We ran DFT (LDA) on Pd4Ni (I4/mmm) and found that its net magnetic moment is 0.34 μB/atom.
We ran DFT (r2SCAN) on Ti4InSb (C2/m, No. 12) and found that its net magnetic moment is 0.00 μB/atom.
When YAsO3 (Pna21, No. 33) is calculated with r2SCAN+rVV10, the net magnetic moment is 0.00 μB/atom.
We ran DFT (r2SCAN) on TiAu3Zn (C2/m) and found that its net magnetic moment is 0.26 μB/atom.
We ran DFT (r2SCAN) on FeNi4 (P4/mmm, No. 123) and found that its net magnetic moment is 1.20 μB/atom. Measurements on Ni0.8Fe0.2 (alloy, Fm-3m) find a saturation moment per atom of 1 μB.
We ran hybrid DFT (HSE06) on inverse spinel NiGa2O4 (P4122, No. 91) and found that its net magnetic moment is 0.00 μB/atom.
We ran DFT (r2SCAN) on Y6Zn2Bi (Immm, No. 71) and found that its net magnetic moment is 0.00 μB/atom.
When InFeGaF6 (C2, No. 5) is calculated with DFT (r2SCAN), the net magnetic moment is 0.44 μB/atom.
We ran r2SCAN+rVV10 on C12H10CoN2O6 (C2/c, No. 15) and found that its net magnetic moment is 0.00 μB/atom.
We ran DFT (r2SCAN) on Ag5Cu2F12 (C2/m, No. 12) and found that its net magnetic moment is 0.20 μB/atom.
When La5Bi4Se (Immm) is calculated with DFT (r2SCAN), the net magnetic moment is 0.00 μB/atom.
We ran DFT (r2SCAN) on Sc4TeS2 (Cmcm, No. 63) and found that its net magnetic moment is 0.00 μB/atom.
When CsPuMo2O8 (P-3m1, No. 164) is calculated with r2SCAN+U, the net magnetic moment is 0.42 μB/atom.
We ran DFT (r2SCAN) on Ba7Sr16CdFe16N32 (P1) and found that its net magnetic moment is 0.00 μB/atom.
When TiBrI2 (Ama2, No. 40) is calculated with r2SCAN+D3(BJ), the net magnetic moment is 0.25 μB/atom.
When Hf3GaN (Cmcm) is calculated with r2SCAN+rVV10, the net magnetic moment is 0.00 μB/atom.
We ran DFT (r2SCAN) on Y4Fe3B6 (C2/m, No. 12) and found that its net magnetic moment is 0.00 μB/atom.
When CuCrO2 (R-3m, No. 166) is calculated with hybrid DFT (HSE06) (remark: in its own antiferromagnetic order), the net magnetic moment is 0.00 μB/atom.
When HgPuSnCl6 (P312, No. 149) is calculated with r2SCAN+rVV10, the net magnetic moment is 0.00 μB/atom.
We ran r2SCAN+U on CdSnMo2O6 (R3, No. 146) and found that its net magnetic moment is 0.00 μB/atom.
We ran r2SCAN+rVV10 on TlFeO3 (P63/mmc, No. 194) and found that its net magnetic moment is 0.00 μB/atom.
When Ti2Nb4CN5 (P3m1) is calculated with TM, the net magnetic moment is 0.11 μB/atom.
When MgTaCo2 (P4/mmm, No. 123) is calculated with DFT (r2SCAN), the net magnetic moment is 0.00 μB/atom.
When LuWO4 (P2/c, No. 13) is calculated with r2SCAN+U, the net magnetic moment is 0.00 μB/atom.
When ZrCoRu2B (P4/mmm, No. 123) is calculated with DFT (r2SCAN), the net magnetic moment is 0.00 μB/atom.
When Nb2OTe2 (P2/m, No. 10) is calculated with r2SCAN+rVV10, the net magnetic moment is 0.01 μB/atom.